[TPSS] IrLiIn2 (Fm-3m): formation energy = -0.31 eV per atom
[r2SCAN] kesterite Cu2ZnGeS4 (I-4), at 300 K: lattice thermal conductivity (a) = 8.3 W/(m K), lattice thermal conductivity (b) = 8.3 W/(m K), lattice thermal conductivity (c) = 8.2 W/(m K)
[r2SCAN] baddeleyite-type ScOF: electron effective mass = 3.40 electron masses
[r2SCAN+U] TlBi2CrO6 (R3): magnetic moment = 0.30 μB per atom
[HSE06] C11H9F2NO3 (P21): computed band gap = 5.65 eV
[r2SCAN] MgHg3RhNi (C2/m) (remark: without LO-TO splitting): highest zone-center phonon = 299 cm⁻¹
[r2SCAN] RbSr4(BO3)3 (Ama2): electron density of states mass = 0.49 m_e, effective density of conduction states at 300 K = 8.5e+18 per cm³, distance to the next conduction band = 0.73 eV, hole mass = 9.2 m_e, hole density of states mass = 8.5 m_e, effective density of valence states at 300 K = 6.2e+20 per cm³
[r2SCAN+rVV10] Ge3Si4C3 (Cm) (remark: doubtful: the k-mesh, or the interpolation on it, may be too coarse): density of states within about 0.2 eV of the Fermi level = 0.084 states/eV per atom
[r2SCAN+rVV10] ZnMn2Te4 (Fd-3m), (111) face, top layer a half-occupied layer of Mn, then Zn: moment within spheres of topmost atoms (Mn) = 4.33 μB
[HSE06] HgS (P63/m): computed least direct gap = 0.65 eV, computed band gap with spin-orbit coupling = 0.65 eV, computed least direct gap with spin-orbit coupling = 0.65 eV; vs measured: HgS (P3121): band gap = 2.1 eV (red form); HgS (red, P3121): band gap = 2.07 eV
[OFR2] Ru2VSi (Fm-3m): volume = 12.7 Å³ per atom
[PBEsol on HSE06 bands + spin-orbit coupling] rutile SnO2, +3% shear strain between [100] and [001]: electron mobility at 300 K (mean over directions) = 373.7 cm²/(V s); vs measured: unstrained SnO2 (P42/mnm): electron mobility = 250 cm²/(V s) (bulk, approximate value)